DFT results

InMn2O6Ta (R3, rhombohedral) by PET-OMat-S (machine-learned potential) -> conventional cell volume (hexagonal axes) 369.9 Å³, number of atoms in the cell 30
Se2Te4W3 (P-6m2, hexagonal) by LDA -> conventional cell volume (9 atoms) 209.3 Å³